Y2ZnGeO6 (R3) by r²SCAN → enthalpy of formation -2.80 eV atom⁻¹
C16H12BrNO (P-1) by HSE06 → calculated energy gap 3.63 eV
L12 triiron aluminide, (111) slab, Fe3Al termination above Fe3Al by r²SCAN → local moment on the iron atoms nearest the surface 2.79 μB
Cs8AgAuBr6 (Immm) by SG4 (remark: doubtful: it includes the strain energy of another functional's geometry) → enthalpy of formation -1.31 eV atom⁻¹
YCo2Sb2 (P4/nmm) by r2SCAN+SOC → spin magnetization 0.09 T
tetragonal Si3Ge(110) [diamond structure (100)] deposited on cubic SrN2O6(100) by r2SCAN+rVV10 → work of separation W_sep 0.831 J/m^2, d_min (film–substrate) 1.56 Å, interface dipole potential step ΔV -0.0704 eV
LaMg3Sb3 (R-3) by r2SCAN+rVV10 shifted to the HSE06 gap → calculated absorption onset relative to the band gap 0.64 eV, optical absorption edge at 10 μm⁻¹ (direct transitions only) 2.00 eV, direct optical absorption coefficient α at λ = 589 nm 18 per μm, limiting efficiency of a 0.5-micrometre-thick solar cell based on the direct absorption spectrum 15.4 %
RbNaMgO2 (C2/c), under 15 GPa pressure by HSE12 → calculated energy gap 5.87 eV
Sc5ZrIr4 (P4/mmm), 193Ir Mössbauer spectrum by r²SCAN → mean IS (vs. metallic Ir) 1.23 mm/s
TbMgCo4 (F-43m) by r²SCAN → Tb site magnetic moment without 4f moments -0.26 μB, Mg site magnetic moment without 4f moments -0.10 μB, Co site magnetic moment without 4f moments 1.71 μB
NaMgAsO4 (I-4) by HSE12s → calculated minimum direct energy gap 6.329 eV
Mg2ZnS3 (Cc) by HSE06 → cell volume per atom 21.8 A^3/atom
PdCu2Au9 (P4/mmm) by r²SCAN → g(EF) 0.25 per eV per atom
Tl5Se2Br (I4/mcm) by r2SCAN+rVV10 shifted to the HSE06 gap → refractive index extrapolated to infinite wavelength 3.40, electronic part of the relative permittivity (εel) 11.6, real part of the complex refractive index at 589 nm 4.15, birefringence in the long-wavelength limit 0.005, birefringence Δn at 589 nm 0.256, optical absorption edge at 1 μm⁻¹ (direct transitions only) 1.08 eV
KScO2 (R-3m), p-type carriers by r2SCAN+SOC → (S²σ/τ)_max at room temperature 26 ×10¹⁰ W/(m K² s), (S²σ/τ)_max at T = 600 K 52 ×10¹⁰ W/(m K² s), (S²σ/τ)_max at T = 900 K 66 ×10¹⁰ W/(m K² s)
TiTa2O6 (C2/m) by r²SCAN → closest Ta–O contact distance 1.93 Å, closest Ti–O contact distance 1.97 Å
C14H14CuN4O6 (P-1) by r2SCAN+rVV10 → elastic stiffness C24 -3.1 GPa, elastic stiffness C25 -0.1 GPa, elastic stiffness C26 0.0 GPa, elastic stiffness C34 -6.1 GPa, elastic stiffness C35 3.7 GPa, elastic stiffness C36 1.4 GPa
Ge(TeO3)2 (P21/c), Sb on Te's site by DD-RSH-CAM → charge-state transition level (3+/0) referenced to the VBM 1.58 eV, charge-state transition level (3+/0) under the CBM 5.24 eV, charge-state transition level (0/-) referenced to the VBM 2.74 eV, charge-state transition level (0/-) under the CBM 4.08 eV
GePN3 (P21) by r²SCAN → static dielectric constant ε0 8.6
ordered RbNaPSe3 (C2/m) by r2SCAN+rVV10 → hole eff. mass (b direction) 0.93 m_0, hole mass along the a-axis 1.8 m_0, mh* (⊥ ab plane) 16 m_0
AgScSnS3 (Pnma) by r²SCAN → cell volume per atom 22.5 A^3/atom
Ba2YO3F (P4/nmm), p-type carriers by HSE06+SOC → S at carrier concentration 1e+18 cm⁻³ and T = 600 K 754 uV/K, S at carrier concentration 1e+19 cm⁻³ and T = 600 K 556 uV/K, S at carrier concentration 1e+20 cm⁻³ and T = 600 K 362 uV/K, S at carrier concentration 1e+21 cm⁻³ and T = 600 K 191 uV/K
PtTe2F (C2/m), at a temperature of 600 K by r2SCAN+rVV10 → cubic-to-harmonic force ratio in percent at classical thermal displacements 25, percent 4-phonon contribution to τ⁻¹ of heat-carrying phonons 14, percentage of lattice thermal conductivity from wave-like tunnelling 7
MgGaAlSe4 (I-4), CB electrons by r2SCAN+SOC → S at carrier concentration 1e+18 cm⁻³ and T = 300 K -318 uV/K, S at carrier concentration 1e+19 cm⁻³ and T = 300 K -140 uV/K, S at carrier concentration 1e+20 cm⁻³ and T = 300 K -56 uV/K, S at carrier concentration 1e+21 cm⁻³ and T = 300 K -34 uV/K